Calculated properties

Cu(110) with an YMg(110) overlayer, fit 4 by r2SCAN+rVV10 => work of separation 2.79 J m-2, minimum atom–atom distance between film and substrate 2.50 angstrom, work function of YMg minus that of Cu -0.750 eV
CaSn4S5 in Immm by DFT-PBEsol => mean atomic volume 23.6 Å3/atom